{"compound": "CaSrZrSnO6", "space_group": "#123", "method": "MACE-MPA-0 (machine-learned potential)", "conventional cell volume (20 atoms) [Å³]": 283.1, "volume per atom [Å³]": 14.16}
{"compound": "CsO3Cl", "space_group": "#62", "method": "r2SCAN", "volume of the conventional unit cell (Z = 4) [Å³]": 438.0}
{"compound": "FeSnSe3", "space_group": "P-1", "method": "r2SCAN+rVV10", "unit cell volume [Å³]": 1282, "number of atoms in the cell": 50}
{"compound": "CsKHgF6", "space_group": "P3m1", "method": "LDA", "unit cell volume (Z = 1) [Å³]": 139.0, "volume per atom [Å³]": 15.44}
{"compound": "Bi4Ta2O11", "space_group": "P-1", "method": "HSE06", "volume of the unit cell (34 atoms) [Å³]": 498.4}
{"compound": "MoSi2O7", "space_group": "Ima2", "method": "r2SCAN+U", "conventional cell volume [Å³]": 608.0, "number of atoms in the cell": 40}
{"compound": "NbZr2O6 (niobium zirconium oxide)", "space_group": "#139", "method": "PBEsol", "unit cell volume (18 atoms) [Å³]": 190.5}
{"compound": "trititanium pentoxide (Ti3O5)", "space_group": "#12", "method": "r2SCAN+U", "volume of the conventional unit cell [Å³]": 359.7, "number of atoms in the cell": 32, "volume per atom [Å³]": 11.24}
{"compound": "Ca-Fe-Ga compound CaFe6Ga6", "space_group": "#71", "method": "r2SCAN", "unit cell volume (26 atoms) [Å³]": 374.7, "volume per atom [Å³]": 14.41}
{"compound": "SrZnSnS4 (strontium zinc tin sulfide)", "space_group": "#40", "method": "r2SCAN+rVV10", "unit cell volume [Å³]": 688.5, "number of formula units Z": 4}
{"compound": "BaPdO3", "space_group": "P63/mmc", "method": "PBEsol", "unit-cell volume [Å³]": 144.7, "number of atoms in the cell": 10}
{"compound": "Fe-Pt compound Fe5Pt", "space_group": "#166", "method": "MACE-MPA-0 (machine-learned potential)", "remark": "not the ground state; doubtful: it relaxed to a cell whose proportions differ from the given one's by over 8%", "unit cell volume (hexagonal axes) [Å³]": 269.9, "number of atoms in the cell": 18, "volume per atom [Å³]": 14.99}
{"compound": "Ga3B2As5", "space_group": "Imm2", "method": "PET-MAD-S 1.6+D3(BJ) (machine-learned potential)", "unit-cell volume [Å³]": 368.4, "number of formula units Z": 2}
{"compound": "MoCoGe (molybdenum cobalt germanide)", "space_group": "#62", "method": "PET-MAD-S 1.6 (machine-learned potential)", "conventional cell volume [Å³]": 157.7, "number of formula units Z": 4}
{"compound": "Si5Ge3N16", "space_group": "#2", "method": "r2SCAN", "unit cell volume [Å³]": 185.8, "number of formula units Z": 1, "volume per atom [Å³]": 7.744}
{"compound": "Ru-Ti compound RuTi2", "space_group": "#139", "method": "PET-OMat-S (machine-learned potential)", "unit cell volume (6 atoms) [Å³]": 91.93}
{"compound": "CaRh2O4 (calcium rhodium oxide)", "space_group": "#62", "method": "r2SCAN", "volume of the conventional unit cell (Z = 4) [Å³]": 303.0}
{"compound": "Au-Cu compound AuCu2", "space_group": "#227", "method": "PBE", "conventional cell volume (Z = 8) [Å³]": 339.2}
{"compound": "Ca-Ag-In compound Ca3Ag6In5", "space_group": "#71", "method": "r2SCAN", "unit-cell volume (Z = 2) [Å³]": 644.6}
{"compound": "Co-Pd compound CoPd5", "space_group": "#65", "method": "HSE06", "unit cell volume [Å³]": 176.7, "number of atoms in the cell": 12}
{"compound": "MgAg2GeSe4", "space_group": "#42", "method": "PET-MAD-S 1.6 (machine-learned potential)", "cell volume (32 atoms) [Å³]": 827.1}
{"compound": "NbTi2C2N", "space_group": "#38", "method": "optPBE-vdW", "conventional cell volume (12 atoms) [Å³]": 131.1, "volume per atom [Å³]": 10.92}
{"compound": "zinc-blende AlP", "space_group": "F-43m", "method": "PBE+D3", "conventional cell volume [Å³]": 164.7, "number of atoms in the cell": 8}
{"compound": "rock-salt strontium selenide", "method": "PBEsol", "unit cell volume [Å³]": 238.1, "number of formula units Z": 4, "volume per atom [Å³]": 29.76}